{"compound": "SmBS3", "space_group": "Pna21", "system": "at 600 K", "method": "r2SCAN", "third- to second-order force ratio F3/F2 in percent at classical thermal displacements": 23, "4ph percentage of the scattering rate of heat-carrying modes": 21, "wave-like tunneling share of κL in percent": 27}